Simulation summary

Cr2ZnTe4(111) surface in Fd-3m, no. 227, outermost layer Cr, subsurface Zn by r²SCAN+rVV10 => electron work function 3.71 eV
Al2Co3B2(061) surface in Cmmm, no. 65 by r2SCAN => electron work function 4.81 eV
chromium nitride (CrN) in P6_3/mmc, no. 194, (0001) slab, outermost layer a half layer of N, subsurface Cr and N by r2SCAN => electron work function 5.81 eV
iron trigallide (FeGa3) in P4_2/mnm, no. 136, (111) slab, outermost layer Ga, subsurface 2 Ga by r2SCAN => electron work function 4.56 eV
AlCu2Ca(11-20) surface in R3m, no. 160, 4.2-Å-thick slab by rev-vdW-DF2 => electron work function 3.86 eV
ScAuGe in P63mc, (10-12) surface, ending in half a plane of Au over Ge by r2SCAN => electron work function 4.43 eV
SrRh2As2 in I4/mmm, (116) surface by r2SCAN => electron work function 3.48 eV
BiSnK2(110) surface in Pbcm, no. 57, outermost layer K, subsurface K and K by r²SCAN+rVV10 => electron work function 1.86 eV
SnGaZr4C2(11-20) surface in P-6m2, no. 187, 5.0-Å-thick slab by HSE06 => electron work function 3.30 eV
Ir2GeTe in Pmc21, (010) surface by r²SCAN+rVV10 => electron work function 4.45 eV
ZrRuAs in P-62m, (10-10) surface, ending in Ru over As by r2SCAN => electron work function 4.01 eV
Ni2TiHf(11-20) surface in R-3m, no. 166, 4.1-Å-thick slab by r2SCAN => electron work function 3.71 eV